Calculated properties

Q: What does HSEsol give for CuHg(SeO3)2 (P21/c)?
A: The unit cell volume (40 atoms) is 577.6 Å³ and the volume per atom is 14.44 Å³.

Q: What does PBE give for Heusler TiFe₂Sn?
A: The unit-cell volume is 223.4 Å³ and the number of formula units Z is 4.

Q: What does SevenNet-0 (machine-learned potential) give for KCNTe (Pbcm)?
A: The cell volume is 412.8 Å³ and the number of formula units Z is 4.

Task: estimate the LDA result for Ba₄Sr₈Ca (R-3m).
Answer: volume of the conventional unit cell (hexagonal axes) 1907 Å³ and number of formula units Z 3

Task: estimate the SevenNet-l3i5 (machine-learned potential) result for TaSi₃C₄ (R3m).
Answer: volume of the conventional unit cell (hexagonal axes) 273.8 Å³, number of atoms in the cell 24 and volume per atom 11.41 Å³

Q: What does r2SCAN0 give for Zn3In2O6 (R3m)?
A: The volume of the conventional unit cell (hexagonal axes) is 412.0 Å³ and the number of formula units Z is 3.

Q: What does r²SCAN give for Hf₁₀Tl₂Ga₃C₆ (P-6m2)?
A: The unit cell volume is 343.4 Å³, the number of formula units Z is 1 and the volume per atom is 16.35 Å³.

Task: estimate the r²SCAN result for Sc6O (P-31m).
Answer: volume of the unit cell (Z = 1) 147.0 Å³ and volume per atom 20.99 Å³

Task: estimate the r2SCAN+U result for CrMoO₄ (Pm).
Answer: cell volume V (18 atoms) 202.0 Å³ and volume per atom 11.22 Å³

Task: estimate the PBEsol result for Mg₄CdZnO₆ (P-3m1).
Answer: cell volume 120.1 Å³ and number of formula units Z 1

Q: What does PET-OMAD-S+D3(BJ) (machine-learned potential) give for In₄AsSb₃ (P-43m)?
A: The cell volume V is 254.4 Å³ and the number of formula units Z is 1.

Task: estimate the PBEsol result for MnPdGe (P-62m).
Answer: cell volume V (9 atoms) 127.9 Å³